Simulation summary

Q: What does PET-OMAD-S (machine-learned potential) give for GaIn6P2As5 [#160]?
A: The unit cell volume (hexagonal axes, 42 atoms) is 1120 Å³.

Task: estimate the PET-MAD-S 1.6 (machine-learned potential) result for ZnAu4LaMg2 [#166].
Answer: cell volume V (hexagonal axes, Z = 3) 484.0 Å³

Task: estimate the r2SCAN result for Ag2CsF5 [#109].
Answer: unit cell volume 622.4 Å³ and number of atoms in the cell 32

Q: What does PET-MAD-S 1.6 (machine-learned potential) give for Ga2N [#166]?
A: The conventional cell volume (hexagonal axes, Z = 6) is 230.8 Å³.

Q: What does AM05 give for In4C3 [R-3m]?
A: The cell volume V (hexagonal axes, 21 atoms) is 357.5 Å³ and the volume per atom is 17.02 Å³.

Task: estimate the PBEsol result for MnCo2In3 [P4/mmm].
Answer: cell volume (6 atoms) 91.12 Å³

Task: estimate the r2SCAN+rVV10 result for ZnIBr [#46].
Answer: conventional cell volume (Z = 4) 410.9 Å³

Q: What does MACE-MPA-0 (machine-learned potential) give for HfZrMo4 [F-43m]?
A: The conventional cell volume is 434.4 Å³, the number of formula units Z is 4 and the volume per atom is 18.10 Å³.

Task: estimate the PBEsol result for CdZnTe2 [P-4m2].
Answer: unit cell volume 122.8 Å³ and number of formula units Z 1

Q: What does vdW-DF3-opt2 give for europium oxysulfate [#15]?
A: The conventional cell volume is 447.5 Å³, the number of atoms in the cell is 36 and the volume per atom is 12.43 Å³.

Task: estimate the r2SCAN result for B27 titanium monosilicide.
Answer: cell volume 118.1 Å³, number of formula units Z 4 and volume per atom 14.76 Å³

Task: estimate the r2SCAN result for InLi3P2 [#122].
Answer: unit cell volume (24 atoms) 433.0 Å³

Task: estimate the SG4 result for Ni4CuAl3 [Pmmm].
Answer: unit cell volume (8 atoms) 92.09 Å³

Task: estimate the PBEsol result for CsRbMgCdP2 [Pmm2].
Answer: unit cell volume 164.8 Å³, number of formula units Z 1 and volume per atom 27.47 Å³

Q: What does PBE give for TiWMoAl [F-43m]?
A: The cell volume V (Z = 4) is 251.8 Å³.

Q: What does PBEsol give for Cu3Co2Zr3 [#189]?
A: The volume of the unit cell (8 atoms) is 121.9 Å³.

Task: estimate the PBEsol result for Ga3PtLa [#107].
Answer: cell volume (Z = 2) 196.1 Å³

Q: What does PBEsol give for potassium hexaiodoplatinate [#225]?
A: The unit-cell volume (Z = 4) is 1353 Å³ and the volume per atom is 37.57 Å³.

Q: What does r2SCAN+U give for Li3Co4Cr3O10 [C2]?
A: The volume of the conventional unit cell is 361.6 Å³, the number of formula units Z is 2 and the volume per atom is 9.040 Å³.

Task: estimate the PBEsol result for Cs2PoCl2Br4 [#139].
Answer: unit cell volume (18 atoms) 636.5 Å³ and volume per atom 35.36 Å³

Q: What does PBEsol give for TiHfMg4S8 [#17]?
A: The conventional cell volume is 574.2 Å³, the number of formula units Z is 2 and the volume per atom is 20.51 Å³.

Task: estimate the SevenNet-l3i5 (machine-learned potential) result for PtCdF6 [#148].
Answer: volume of the unit cell (hexagonal axes) 359.0 Å³, number of formula units Z 3 and volume per atom 14.96 Å³

Q: What does HSE12s give for GaAlAu6Sr4 [#42]?
A: The unit cell volume is 1241 Å³ and the number of formula units Z is 4.

Q: What does HSE06 give for magnesium sulfate [#141]?
A: The volume of the conventional unit cell (24 atoms) is 247.3 Å³.